Simulation summary

| Compound | Symmetry | Theory | Result |
|---|---|---|---|
| Ba2IrS6Sr2 | R32 | AM05 | volume of the unit cell (hexagonal axes) 1650 Å³; number of formula units Z 6 |
| PdPtS2 | I4_122 | vdW-DF2 | volume of the unit cell (16 atoms) 339.3 Å³ |
| fergusonite LaNbO4 | C2/c | LDA | volume of the unit cell 316.8 Å³; number of atoms in the cell 24 |
| Fe8PdPt | Cmmm | GGA-PBEsol | volume of the unit cell (Z = 2) 242.0 Å³ |
| Br2GeSr3 | C2/m | HSE06 | volume of the unit cell (24 atoms) 841.7 Å³; volume per atom 35.07 Å³ |
| Ba2O6PSb | Fm-3m | LDA | volume of the unit cell (Z = 4) 512.5 Å³ |
| AgCo2Cu | P-6m2 | GGA-PBE | volume of the unit cell 52.43 Å³; number of formula units Z 1 |
| TlMnO(OH)3 | C2 | r2SCAN+U+rVV10 | volume of the unit cell (Z = 4) 366.8 Å³; volume per atom 10.19 Å³ |